Calculated properties

r2SCAN+rVV10 run on BiOF2(211) surface (space group P-1) (remark: may be polar) finished: E_surf = 0.47 J/m^2
OFR2 run on Ba2Y2Sn2O (space group I4/mmm) finished: ΔHf = -1.51 eV/atom